Computed values

BeSc(SH)3S (P1) by r²SCAN+rVV10 => E_f -0.87 eV/atom
InCuGeSe4 (I-4, no. 82) by r2SCAN meta-GGA => E_f -0.46 eV/atom
Ni2P3S (P-1) by r2SCAN meta-GGA => E_f -0.41 eV/atom
CuPt-ordered In2AsSb by DFT (PBEsol) => E_f -0.11 eV/atom
TiNa2O3 (Cc, no. 9) by r2SCAN meta-GGA => E_f -2.59 eV/atom [lab value: TiNa2O3 (phase not stated): formation enthalpy -380 kcal/mol (298 K)]
Al2PbO4 (Ama2, no. 40) by r2SCAN meta-GGA => E_f -2.71 eV/atom
FeCu2AgBa4O8 (P4_2/mmc, no. 131) by r²SCAN+U => E_f -2.00 eV/atom
BiBa2KO (Cmcm, no. 63) by r2SCAN meta-GGA => E_f -1.67 eV/atom